{"formula": "Mn1 O3 Zn1", "sg": "R-3", "xc": "r²SCAN", "cell volume V (hexagonal axes, Z = 6) [Å³]": 292.2}
{"formula": "ReO3-type CaZrF6", "xc": "vdW-DF-cx", "unit cell volume [Å³]": 628.1, "number of atoms in the cell": 32}
{"formula": "Co4 Ge2 Lu1", "sg": "P42/mnm", "xc": "PBE", "unit-cell volume (14 atoms) [Å³]": 190.8}
{"formula": "Ta2Al5Co", "sg": "Cmmm", "xc": "PBEsol", "remark": "not the ground state", "unit-cell volume [Å³]": 242.3, "number of formula units Z": 2}